Simulation summary

r2SCAN run on AgMgGe2O6 in C2/c finished: energy above hull = 85 meV/atom, cohesive energy = 4.61 eV/atom, density = 5.15 g/cm³
r²SCAN+U run on Er5Mo2O12 in C2 (remark: 4f levels left out) finished: energy above hull = 0.0 meV/atom, density = 8.32 g/cm³, net moment without 4f moments = 0.00 μB per formula unit
r²SCAN+rVV10 run on BaCr2Se4 in No. 59 finished: energy above hull = 0.0 meV/atom, cohesive energy = 4.22 eV/atom, density = 5.14 g/cm³
r2SCAN run on PbHg2O2(SO4) in P-1 finished: energy above hull = 1 meV/atom, cohesive energy = 3.49 eV/atom, density = 7.70 g/cm³, formation energy with spin-orbit coupling = -1.078 eV/atom
r²SCAN+rVV10 run on Ba2AsSe3Br in No. 62 finished: energy above hull = 0.0 meV/atom, cohesive energy = 4.13 eV/atom, density = 5.09 g/cm³
r²SCAN+rVV10 run on Cs3Y2NpS6 in No. 12 finished: energy above hull = 4 meV/atom, cohesive energy = 4.96 eV/atom, density = 4.76 g/cm³, formation energy with spin-orbit coupling = -2.076 eV/atom
r²SCAN+rVV10 run on CdInSnCl5 in C2/c finished: energy above hull = 112 meV/atom, cohesive energy = 2.90 eV/atom, density = 3.55 g/cm³, formation energy with spin-orbit coupling = -1.148 eV/atom
r2SCAN run on AuIrSe2 in No. 166 finished: energy above hull = 36 meV/atom, cohesive energy = 4.18 eV/atom, density = 10.21 g/cm³, formation energy with spin-orbit coupling = -0.262 eV/atom
r²SCAN+U+rVV10 run on Tl2WBr6 in No. 87 finished: energy above hull = 0.0 meV/atom, density = 6.50 g/cm³
r²SCAN+rVV10 run on Rb2AuInI6 in No. 1 finished: energy above hull = 47 meV/atom, cohesive energy = 2.61 eV/atom, density = 4.73 g/cm³, formation energy with spin-orbit coupling = -0.905 eV/atom
r2SCAN run on RePO5 in C2/c finished: energy above hull = 0.0 meV/atom, cohesive energy = 5.60 eV/atom, density = 4.82 g/cm³, formation energy with spin-orbit coupling = -2.000 eV/atom
r2SCAN run on Sm5Nb2O12 in No. 12 (remark: 4f levels left out) finished: energy above hull = 1 meV/atom, density = 6.91 g/cm³, net moment without 4f moments = 0.00 μB per formula unit
r²SCAN+rVV10 run on BiIn2AlSe6 in C2/c finished: energy above hull = 71 meV/atom, cohesive energy = 3.41 eV/atom, density = 5.38 g/cm³, formation energy with spin-orbit coupling = -0.601 eV/atom
r²SCAN+rVV10 run on As5Te7I in No. 8 finished: energy above hull = 29 meV/atom, cohesive energy = 2.64 eV/atom, density = 5.86 g/cm³, formation energy with spin-orbit coupling = -0.002 eV/atom
r²SCAN+U+rVV10 run on GaV2Cl6 in No. 12 finished: energy above hull = 99 meV/atom, density = 3.16 g/cm³
r2SCAN run on SrAl12O19 in No. 186 finished: energy above hull = 0.0 meV/atom, cohesive energy = 6.41 eV/atom, density = 4.02 g/cm³